| Formula | Symmetry | Theory | Result |
|---|---|---|---|
| La4IrGa12 | Im-3m | r²SCAN | permittivity at 633 nm (ε1) -4.8; permittivity at 633 nm (ε2) 29 |
| InAs0.6875P0.3125/InP on InP(001) | - | HSE06 with spin–orbit coupling | electron barrier from the first layer into the second 0.324 eV; hole barrier from the first layer into the second 0.430 eV; calculated first layer's gap 0.631 eV; calculated second layer's gap 1.384 eV |
| bixbyite Lu2O3(100)/tetragonal Cu2ZnGeS4(001) stack | - | r2SCAN+rVV10 | work of separation 1.08 J/m²; shortest distance across 1.86 Å; interface dipole -1.22 eV |
| Mg<sub>4</sub>Cu<sub>5</sub>Zn intermetallic | P4/mmm | r²SCAN | reflectance (450 nm) 76 %; reflectance (550 nm) 72 %; reflectance (633 nm) 73 %; reflectance (650 nm) 71 % |